r²SCAN+rVV10 and r²SCAN run on magnesium zinc telluride MgZn2Te3 (Cc, #9) finished: dimensionless Fröhlich coupling strength for electrons = 0.342, electron polaron stabilization energy = 9.6 meV, electron polaron mass = 0.15 m₀, valence-band Fröhlich constant = 0.681, binding energy of the hole polaron = 19 meV, average LO phonon energy = 28 meV
r²SCAN+rVV10 and r²SCAN run on copper molybdenum selenide Cu2MoSe4 (I-42m, #121) finished: dimensionless Fröhlich coupling strength for electrons = 0.147, electron polaron stabilization energy = 4.1 meV, electron polaron mass = 1.3 m₀, valence-band Fröhlich constant = 0.107, binding energy of the hole polaron = 3.1 meV, effective mass of the hole polaron = 0.76 m₀
r²SCAN+U run on zinc nickel fluoride ZnNiF6 (R-3, #148) finished: dimensionless Fröhlich coupling strength for electrons = 4.12, electron polaron stabilization energy = 197 meV, valence-band Fröhlich constant = 4.79, binding energy of the hole polaron = 231 meV, average LO phonon energy = 45 meV
DFT-r2SCAN run on Nd2Si2O7 (P21/c, #14) finished: dimensionless Fröhlich coupling strength for electrons = 5.27, electron polaron stabilization energy = 328 meV, valence-band Fröhlich constant = 6.42, average LO phonon energy = 57 meV
DFT-r2SCAN run on Li2NaAsO4 (Pmn21, #31) finished: dimensionless Fröhlich coupling strength for electrons = 2.27, electron polaron stabilization energy = 159 meV, electron polaron mass = 0.82 m₀, valence-band Fröhlich constant = 6.10, average LO phonon energy = 68 meV
DFT-r2SCAN run on Ag2BaSiF8 (P2/m, #10) finished: dimensionless Fröhlich coupling strength for electrons = 4.88, electron polaron stabilization energy = 177 meV, electron polaron mass = 2.1 m₀, valence-band Fröhlich constant = 19.0, average LO phonon energy = 34 meV
DFT-r2SCAN run on mercury beryllium sulfide HgBeS2 (I-42d, #122) finished: dimensionless Fröhlich coupling strength for electrons = 1.00, electron polaron stabilization energy = 27 meV, electron polaron mass = 0.29 m₀, valence-band Fröhlich constant = 1.60, binding energy of the hole polaron = 44 meV, effective mass of the hole polaron = 0.88 m₀
DFT-r2SCAN run on ordered MgGeAs1.5P0.5 (C2, #5) finished: dimensionless Fröhlich coupling strength for electrons = 0.131, electron polaron stabilization energy = 5.3 meV, electron polaron mass = 0.14 m₀, valence-band Fröhlich constant = 0.203, binding energy of the hole polaron = 8.2 meV
r²SCAN+rVV10 and r²SCAN run on InGa3As4 (P-43m) finished: dimensionless Fröhlich coupling strength for electrons = 0.055, electron polaron stabilization energy = 1.8 meV, electron polaron mass = 0.043 m₀, valence-band Fröhlich constant = 0.169, binding energy of the hole polaron = 5.6 meV, effective mass of the hole polaron = 0.45 m₀
DFT-r2SCAN run on LiMo2O9As (Pmmn, #59) finished: dimensionless Fröhlich coupling strength for electrons = 4.42, electron polaron stabilization energy = 309 meV, average LO phonon energy = 65 meV
r²SCAN+U run on P2-NaCoO2 (P63/mmc) finished: dimensionless Fröhlich coupling strength for electrons = 1.35, electron polaron stabilization energy = 93 meV, electron polaron mass = 1.6 m₀, valence-band Fröhlich constant = 2.23, binding energy of the hole polaron = 157 meV, effective mass of the hole polaron = 5.5 m₀
DFT-r2SCAN run on SrCuScSe3 (Cmcm) finished: dimensionless Fröhlich coupling strength for electrons = 1.53, electron polaron stabilization energy = 43 meV, electron polaron mass = 1.0 m₀, valence-band Fröhlich constant = 1.33, binding energy of the hole polaron = 37 meV, effective mass of the hole polaron = 0.67 m₀
DFT-r2SCAN run on ZnB2S4O16 (P21/c) finished: dimensionless Fröhlich coupling strength for electrons = 2.81, electron polaron stabilization energy = 214 meV, electron polaron mass = 1.3 m₀, valence-band Fröhlich constant = 10.5, average LO phonon energy = 73 meV
DFT-r2SCAN run on gallium aluminum oxide GaAlO3 (Pna21, #33) finished: dimensionless Fröhlich coupling strength for electrons = 1.72, electron polaron stabilization energy = 133 meV, electron polaron mass = 0.47 m₀, valence-band Fröhlich constant = 10.3, average LO phonon energy = 76 meV
DFT-r2SCAN run on strontium platinum gallium oxide Sr3PtGa10O20 (C2/m, #12) finished: dimensionless Fröhlich coupling strength for electrons = 2.40, electron polaron stabilization energy = 107 meV, electron polaron mass = 0.58 m₀, valence-band Fröhlich constant = 9.93, average LO phonon energy = 43 meV
DFT-r2SCAN run on zinc beryllium sulfide Zn3BeS4 (R3m, #160) finished: dimensionless Fröhlich coupling strength for electrons = 0.564, electron polaron stabilization energy = 27 meV, electron polaron mass = 0.25 m₀, valence-band Fröhlich constant = 1.02, binding energy of the hole polaron = 50 meV, effective mass of the hole polaron = 0.87 m₀
DFT-r2SCAN run on SrCaMgF6 (P-31c) finished: dimensionless Fröhlich coupling strength for electrons = 5.40, electron polaron stabilization energy = 236 meV, electron polaron mass = 2.8 m₀, average LO phonon energy = 40 meV
DFT-r2SCAN run on magnesium niobium oxide Mg4Nb2O9 (P-3c1, #165) finished: dimensionless Fröhlich coupling strength for electrons = 3.06, electron polaron stabilization energy = 271 meV, average LO phonon energy = 85 meV
DFT-r2SCAN run on Bi2O2Se (I4/mmm, #139) finished: dimensionless Fröhlich coupling strength for electrons = 0.875, electron polaron stabilization energy = 29 meV, electron polaron mass = 0.22 m₀, average LO phonon energy = 33 meV
DFT-r2SCAN run on lanthanum yttrium oxide LaYO3 (C2, #5) finished: dimensionless Fröhlich coupling strength for electrons = 2.21, electron polaron stabilization energy = 154 meV, electron polaron mass = 1.0 m₀, average LO phonon energy = 68 meV
DFT-r2SCAN run on palladium vanadium oxide PdV2O6 (C2/c, #15) finished: dimensionless Fröhlich coupling strength for electrons = 1.21, electron polaron stabilization energy = 105 meV, electron polaron mass = 2.5 m₀, valence-band Fröhlich constant = 1.20, binding energy of the hole polaron = 104 meV, effective mass of the hole polaron = 2.7 m₀
r²SCAN+rVV10 and r²SCAN run on BaB2Se4 (Cccm, #66) finished: dimensionless Fröhlich coupling strength for electrons = 1.33, electron polaron stabilization energy = 33 meV, electron polaron mass = 0.68 m₀, valence-band Fröhlich constant = 1.59, binding energy of the hole polaron = 39 meV
DFT-r2SCAN run on Ca4LaO10B3 (Cm, #8) finished: dimensionless Fröhlich coupling strength for electrons = 3.36, electron polaron stabilization energy = 204 meV, valence-band Fröhlich constant = 5.85, average LO phonon energy = 57 meV
r²SCAN+rVV10 and r²SCAN run on WCl6 (P-3m1) finished: dimensionless Fröhlich coupling strength for electrons = 1.63, electron polaron stabilization energy = 61 meV, electron polaron mass = 1.5 m₀, valence-band Fröhlich constant = 2.11, binding energy of the hole polaron = 79 meV, effective mass of the hole polaron = 3.0 m₀